DFT results

At the r2SCAN+SOC level, ZnSnSb2 (I-42d) (+1.5% biaxial strain in the (110) plane) shows a strain energy per atom of 4.177 meV atom⁻¹ and an average in-plane stress (tensile positive) of 1.407 GPa.